{"compound": "CsBe2F5", "space_group": "P4132", "method": "r2SCAN", "shear modulus [GPa]": 10.5, "Young's modulus [GPa]": 27.6, "Poisson ratio": 0.32, "density [g/cm³]": 3.32, "hydrostatic bulk modulus [GPa]": 25.4, "universal anisotropy index": 0.64}
{"compound": "SrHf2F10", "space_group": "#15", "method": "r2SCAN", "mean Bader charge (Sr) [e]": 1.78, "mean Bader charge (Hf) [e]": 2.92, "mean Bader charge (F) [e]": -0.76}